m-zirconium oxide, Ge-Mg pair (Ge_Zr–Mg_Zr) by HSE06 (remark: the host may rearrange around Ge_Zr–Mg_Zr(0)) -> pair binding energy (Ge_Zr⁰ + Mg_Zr⁰ -> (Ge_Zr–Mg_Zr)⁰, energy released on pairing) 0.71 eV
Ba₂LiSn₆ in #164 by r2SCAN -> ρ(300 K) for 8 nm × 8 nm wire from r2SCAN 53.7 μΩ-cm
C₁₃H₁₀O₄ in #2 by r²SCAN+rVV10 shifted to the HSE06 gap -> principal refractive index at 589 nm (42° from b) 1.52, refractive index at 589 nm in a direction 23° from the a axis 1.91, refractive index at 42° from [001] at a wavelength of 589 nm 2.68
(010)-oriented brannerite O₆Ti₂U surface, 7.5 Å slab by PBEsol -> magnetization M 0.22 μ_B/atom
Ba5Ru2O10 in P63/mmc by r2SCAN -> ΔE_hull 9 meV/atom, cohesive energy (E_coh) 5.36 eV atom⁻¹, ρ_calc 6.31 g/cc
Ca₅OSn₃ in #140 by r2SCAN -> stiffness matrix element C11 77.5 GPa, stiffness matrix element C12 18.5 GPa, stiffness matrix element C13 22.5 GPa, stiffness matrix element C33 55.3 GPa, stiffness matrix element C44 26.2 GPa
Co₇Ga in #225 by r2SCAN -> interband part of Im ε(ω) at a photon energy of 3 eV 14, interband part of Im ε(ω) at a photon energy of 5 eV 5.6
Ca₂Ge₇O₁₆ in #117, 600 K by r2SCAN -> κph ∥ a 1.3 W/m-K, b-axis lattice thermal conductivity 1.3 W/m-K, c-axis lattice thermal conductivity 2.4 W/m-K
L12 MnZn₃ in #221 by r2SCAN -> plasma energy ħω_p 4.45 eV, RMS Fermi velocity 5.25 ×10⁵ m/s, ρ0 × λ 15.1 ×10⁻¹⁶ Ω m²
Ag₇Pd₅Sr in #44 by r2SCAN -> electric field gradient (EFG) Vzz at strontium nuclei -0.28 ×10²¹ V/m², asymmetry parameter of the electric field gradient at Sr 0.74, unsigned quadrupole coupling constant (QCC) of Sr 2.10 MHz, highest pure quadrupole resonance frequency of strontium 0.334 MHz
Au₅ScSi in #123 by PBEsol -> bulk elastic modulus 138 GPa
Co₇W in #187 by r2SCAN -> bare Drude plasma energy 3.79 eV, minimum unscreened plasma energy over polarizations 3.20 eV, position of the lowest plasmon resonance 15.49 eV, solar absorptivity of the opaque material 35 %, visible light transmission (VLT) through a 10 nm film 10 %, width of the energy range where the principal components of Re ε differ in sign 0.00 eV
(100)-oriented Ir₈Rh surface in #139, 16.2 Å slab by HSE06 -> calculated bandgap 0.00 eV
KLaS2 in R-3m, Zr on La's site by r²SCAN+rVV10 with HSE06 band edges (remark: further charges may be stable) -> number of unpaired spins in charge state +1 0.00, number of unpaired spins in charge state 0 1
Sr-celsian (strontium aluminosilicate) in #15, 600 K by r2SCAN -> phonon frequency below which 50% of the heat is carried 150 1/cm, phonon frequency below which 90% of the heat is carried 586 1/cm
PdSnV₆ in #200 by r2SCAN -> electronic density of states at the Fermi level N(EF) 1.16 per eV per atom
AgBaScSe₃ in #11, 300 K by r²SCAN+rVV10 -> lattice thermal conductivity along the a axis within a single 100 nm grain 0.72 W/m-K, b-axis lattice thermal conductivity of a single 100 nm grain 1.4 W/m-K, lattice contribution to the thermal conductivity along c within one grain of size 100 nm 0.80 W/m-K
O₆ScY₃ in #206, Sc-site Mg, at the chemical potential limit most favorable to the defect by r²SCAN with HSE06 band edges -> defect formation energy at mid-gap 0.39 eV
FeSiU in #62 by r2SCAN -> average Bader charge of U 1.08 e, average Bader charge of Fe -0.30 e, average Bader charge of Si -0.78 e
LiNa₂O₄U in #139 by r²SCAN+U -> conduction-band effective mass 2.80 m₀
As₂CsRbSr₂ in #99 by r²SCAN+rVV10 -> calculated bandgap 1.27 eV
Ga₂RhY₂ in #12 by r2SCAN -> formation energy -0.85 eV atom⁻¹
Al₂GaN₄Sc in #8 by AM05 -> hole effective mass (harmonic mean over directions) 0.649 m₀
AgBa₂Ga₄Pt₃ in #115 by r2SCAN -> plasma energy ħω_p 3.89 eV, RMS Fermi velocity 4.77 ×10⁵ m/s, ρ0 × λ 16.3 ×10⁻¹⁶ Ω m², minimum unscreened plasma frequency 2.53 eV, maximum Drude plasma frequency 4.41 eV, ρ0λ along the best axis 12.5 ×10⁻¹⁶ Ω m²